compound; symmetry; functional; result
Ba2MgAu7; P-4m2; DFT (r2SCAN); "main component V_zz of the EFG tensor at Ba 3.53 ×10²¹ V/m²; η_Q(Ba) 0.21; size of the Ba NMR quadrupolar coupling C_Q 20.1 MHz; highest ν_NQR(Ba) 10.1 MHz; main component V_zz of the EFG tensor at Mg 0.42 ×10²¹ V/m²; η_Q(Mg) 0.00"
Ca4C3S; R3m; r2SCAN+rVV10; "main component V_zz of the EFG tensor at S 0.33 ×10²¹ V/m²; η_Q(S) 0.00; size of the S NMR quadrupolar coupling C_Q 0.556 MHz; highest ν_NQR(S) 0.278 MHz"
LaPdAl3; I-4m2, #119; DFT (r2SCAN); "main component V_zz of the EFG tensor at La 3.47 ×10²¹ V/m²; η_Q(La) 0.00; size of the La NMR quadrupolar coupling C_Q 17.3 MHz; highest ν_NQR(La) 3.70 MHz; main component V_zz of the EFG tensor at Pd -3.30 ×10²¹ V/m²; η_Q(Pd) 0.00"
ordered ZnTe0.25Se0.75; R3m, #160; r2SCAN+rVV10; "main component V_zz of the EFG tensor at Te 10.3 ×10²¹ V/m²; η_Q(Te) 0.00"
Ta3VSe6; P6_322, #182; DFT (r2SCAN); "main component V_zz of the EFG tensor at V 1.30 ×10²¹ V/m²; η_Q(V) 0.06; size of the V NMR quadrupolar coupling C_Q 1.64 MHz; highest ν_NQR(V) 0.351 MHz; main component V_zz of the EFG tensor at Se 4.64 ×10²¹ V/m²; η_Q(Se) 0.22"
La5Ni2Pd5; C2/m, #12; DFT (r2SCAN); "main component V_zz of the EFG tensor at Ni 5.29 ×10²¹ V/m²; η_Q(Ni) 0.47; size of the Ni NMR quadrupolar coupling C_Q 20.7 MHz; highest ν_NQR(Ni) 10.7 MHz"
RbNiPaSe3; Cmcm, #63; r2SCAN+rVV10; "main component V_zz of the EFG tensor at Rb -2.51 ×10²¹ V/m²; η_Q(Rb) 0.68; size of the Rb NMR quadrupolar coupling C_Q 8.12 MHz; highest ν_NQR(Rb) 4.36 MHz; main component V_zz of the EFG tensor at Ni 2.69 ×10²¹ V/m²; η_Q(Ni) 0.15"
YScPdPt; Amm2, #38; DFT (r2SCAN); "main component V_zz of the EFG tensor at Pd -11.9 ×10²¹ V/m²; η_Q(Pd) 0.58; size of the Pd NMR quadrupolar coupling C_Q 190 MHz; highest ν_NQR(Pd) 53.8 MHz"
Cr2Mn4Ga3N3; C2/c, #15; DFT (r2SCAN); "main component V_zz of the EFG tensor at Cr 0.78 ×10²¹ V/m²; η_Q(Cr) 0.28; size of the Cr NMR quadrupolar coupling C_Q 2.81 MHz; highest ν_NQR(Cr) 1.42 MHz"
Ba3ZrAs3; Cmce, #64; r2SCAN+rVV10; "main component V_zz of the EFG tensor at Zr -6.08 ×10²¹ V/m²; η_Q(Zr) 0.37; size of the Zr NMR quadrupolar coupling C_Q 25.9 MHz; highest ν_NQR(Zr) 7.57 MHz"
Cr3Nb6O11; P-3m1, #164; r2SCAN+U; "main component V_zz of the EFG tensor at Nb -11.5 ×10²¹ V/m²; η_Q(Nb) 0.44; size of the Nb NMR quadrupolar coupling C_Q 89.2 MHz; highest ν_NQR(Nb) 14.6 MHz"
Ba2YIrO6; Fm-3m, #225; DFT (r2SCAN); "main component V_zz of the EFG tensor at Ba 0.00 ×10²¹ V/m²; main component V_zz of the EFG tensor at Y 0.00 ×10²¹ V/m²; main component V_zz of the EFG tensor at Ir 0.00 ×10²¹ V/m²; main component V_zz of the EFG tensor at O 6.73 ×10²¹ V/m²; η_Q(O) 0.00; size of the O NMR quadrupolar coupling C_Q 4.17 MHz"